DFT results

We ran r2SCAN on DyP5 (P21/m) (at 600 K) and found that its a-axis κph within one 100 nm crystallite is 2.0 W/m·K, its b-axis lattice thermal conductivity of a single 100 nm grain is 3.0 W/m·K and its lattice thermal conductivity along the c axis within a single 100 nm grain is 2.4 W/m·K.
We ran r2SCAN with HSE06 band edges on Ge on Sb's site in Nb2Ir2GaSb (I-42d) (in the growth that favours it most) and found that its formation energy in the 0 charge state with the Fermi level at the valence band maximum is 0.65 eV and its formation energy in the -1 charge state with the Fermi level at the valence band maximum is 0.66 eV.
When Cu₆GdNaO₈ (Pm-3) is calculated with r2SCAN+U, the distance between the nearest copper and oxygen atoms is 1.97 Å, the distance between the nearest gadolinium and oxygen atoms is 2.38 Å and the distance between the nearest sodium and oxygen atoms is 2.44 Å.
When FeCuZn2 (P4/mmm) is calculated with r2SCAN, the d ln M/d ln V is 0.70 and the bulk modulus −V(∂P/∂V) is 133 GPa.
We ran HSE06 on ZnMnCaF₆ (P312) and found that its magnetic moment per atom is 0.6 μB/atom.
We ran r2SCAN+rVV10 on InBiS (C2/m) (temp. 300 K) and found that its κL,a is 1.3 W/m·K, its lattice thermal conductivity along [010] is 6.2 W/m·K and its κL along c is 2.0 W/m·K.
We ran r2SCAN on Cs2LiIr(CN)6 (Fm-3m) (remark: has imaginary modes) and found that its most negative phonon frequency is -49 cm^-1 and its frequency of the highest phonon mode is 2243 cm^-1.
We ran r2SCAN on SnGaAu₂Ba (P4/nmm) and found that its intensity reflection coefficient at 450 nm is 56 %, its intensity reflection coefficient at 550 nm is 62 %, its intensity reflection coefficient at 633 nm is 63 % and its intensity reflection coefficient at 650 nm is 63 %.
We ran r2SCAN+rVV10 on Pu₂MnRb₂Se₆ (C2/m) and found that its average Rb Bader charge is 0.81 e, its average Mn Bader charge is 1.21 e, its average Pu Bader charge is 1.81 e and its average Se Bader charge is -1.08 e.
We ran r2SCAN+U on V₂TiO₄ (Fd-3m) and found that its electric field gradient (EFG) Vzz at titanium nuclei is 0.84 ×10²¹ V/m², its quadrupole asymmetry parameter for titanium is 0.11, its Ti quadrupolar coupling constant CQ (absolute value) is 5.03 MHz, its maximum titanium nuclear quadrupole resonance (NQR) frequency is 1.08 MHz, its electric field gradient (EFG) Vzz at vanadium nuclei is -0.083 ×10²¹ V/m² and its quadrupole asymmetry parameter for vanadium is 0.64.
We ran r2SCAN + SOC on hexagonal BN and found that its VB spin splitting is 0.00 meV, its linear spin-splitting coefficient for holes is 0.00 eV Å, its conduction band spin-splitting energy is 0.00 meV and its spin-splitting strength α in the conduction band is 0.00 eV Å.
When BaNiF4 (Cmc21) is calculated with r2SCAN+U, the distance between the nearest nickel and fluorine atoms is 1.95 Å and the distance between the nearest barium and fluorine atoms is 2.62 Å.
We ran r2SCAN+rVV10 on C₂₈H₈F₁₀S₄ (P-1) and found that its C11 is 22.6 GPa, its C12 is 11.5 GPa, its C13 is 15.2 GPa, its C22 is 17.6 GPa, its C23 is 11.5 GPa and its C33 is 51.0 GPa.
When Al on Cd's site in AgCd2AlTe4 (I-42m) (in the growth that favours it most) is calculated with r2SCAN+rVV10 with HSE06 band edges, the formation energy with the Fermi level at midgap is 0.44 eV.
When LuH₂Cl (R-3m) (in the unit cell of LuH₂Br) is calculated with r2SCAN+D3(BJ), the frequency of the lowest Γ-point optical mode (negative values denote imaginary frequencies) is 48.83 cm^-1.
When valence-band holes in Zn₂Na₂Si₂O₇ (Ama2) is calculated with HSE06 + SOC, the Seebeck coefficient at 900 K and a carrier concentration of 1e+18 cm⁻³ is 835 μV/K, the Seebeck coefficient at 900 K and a carrier concentration of 1e+19 cm⁻³ is 637 μV/K, the Seebeck coefficient at 900 K and a carrier concentration of 1e+20 cm⁻³ is 438 μV/K and the Seebeck coefficient at 900 K and a carrier concentration of 1e+21 cm⁻³ is 239 μV/K.
When RhCoCa₃O₆ (C2/c) is calculated with r2SCAN+U, the effective electron mass at 9° to the [10−1] direction is 5.2 m0 and the effective electron mass at 26° to the ab-plane normal is 6.7 m0.
When C₂₄H₂₀BRb (I-42m) is calculated with r2SCAN+rVV10, the shear modulus G is 4.8 GPa, the E is 12.5 GPa, the ν is 0.30, the ρ is 1.39 g cm⁻³, the bulk modulus −V(∂P/∂V) is 10.0 GPa and the universal elastic anisotropy index is 1.1.
We ran HSEsol on C₁₄H₁₄N₄O₄ (P-1) (at p = 1 GPa) and found that its calculated band-gap energy is 3.1 eV.
When AlAuNb₄ (Cmmm) is calculated with r2SCAN, the electric field gradient (EFG) Vzz at aluminum nuclei is -2.90 ×10²¹ V/m², the quadrupole asymmetry parameter for aluminum is 0.09, the Al quadrupolar coupling constant CQ (absolute value) is 10.3 MHz and the maximum aluminum nuclear quadrupole resonance (NQR) frequency is 3.08 MHz.
When C₂H₅Cl₃O (Pca2₁) is calculated with r2SCAN+rVV10, the phonon contribution to the Helmholtz free energy (T = 50 K) is 182 meV/atom, the phonon contribution to the Helmholtz free energy (T = 100 K) is 179 meV/atom, the phonon contribution to the Helmholtz free energy (T = 200 K) is 166 meV/atom, the phonon contribution to the Helmholtz free energy (T = 298 K) is 149 meV/atom, the phonon contribution to the Helmholtz free energy (T = 600 K) is 72 meV/atom and the phonon contribution to the Helmholtz free energy (T = 1000 K) is -71 meV/atom.
We ran r2SCAN on Ga₂Ru₃Zr (P4/mmm) and found that its calculated band-gap energy is 0.0 eV.
When InAgBa₂ (P4/mmm) is calculated with r2SCAN, the electric field gradient (EFG) Vzz at indium nuclei is 6.84 ×10²¹ V/m², the quadrupole asymmetry parameter for indium is 0.00, the In quadrupolar coupling constant CQ (absolute value) is 128 MHz and the maximum indium nuclear quadrupole resonance (NQR) frequency is 21.3 MHz.
When a LaTe(100) [Fm-3m]/PbClF(001) [P4/nmm] junction is calculated with r2SCAN+rVV10, the minimum interfacial distance is 3.12 Å and the interface dipole Δ is -0.867 eV.
We ran r2SCAN on BiCaAsO₆ (P312) ((11-20)-plane biaxial strain: +1%, cell clamped out of plane) and found that its frequency of the lowest Γ-point optical mode (negative values denote imaginary frequencies) is 109.3 cm^-1, its ε∞ (isotropic average) is 3.971 and its zero-frequency electronic refractive index (directional average) is 1.993.
When In₄AgCuNi₆ (I4/mmm) is calculated with HSE06, the average DOS within approximately ±0.4 eV of the Fermi level is 0.343 states/eV per atom.
When CuRhCoTi (Pmmm) is calculated with r2SCAN + SOC, the orbital moment μL of Co for b-axis magnetisation is 0.060 Bohr magnetons, the orbital moment μL of Rh for b-axis magnetisation is 0.015 Bohr magnetons, the Ti orbital magnetic moment (spin quantization axis along c) is -0.005 Bohr magnetons, the Co orbital magnetic moment (spin quantization axis along c) is 0.065 Bohr magnetons and the Rh orbital magnetic moment (spin quantization axis along c) is 0.016 Bohr magnetons.
When NaZnAsO4 (I-4) is calculated with r2SCAN, the average volume per atom is 15 A^3/atom.
When BeCd₄Se₅ (I-4) is calculated with r2SCAN+rVV10, without spin-orbit coupling, averaged at 300 K, over all directions, the average effective mass of holes is 0.81 m0.
We ran r2SCAN+rVV10 on C₄H₁₂O₁₀Sr (P-1) and found that its electric field gradient (EFG) Vzz at strontium nuclei is 2.34 ×10²¹ V/m², its quadrupole asymmetry parameter for strontium is 1, its Sr quadrupolar coupling constant CQ (absolute value) is 17.2 MHz and its maximum strontium nuclear quadrupole resonance (NQR) frequency is 2.63 MHz.
When pyrite-type RhS₂ is calculated with r2SCAN, the mean Rh on-site force constant is 135 N/m and the mean S on-site force constant is 140 N/m.
We ran r2SCAN+rVV10 on AlHg₂CsSe₄ (I222) and found that its calculated band-gap energy is 1.6 eV.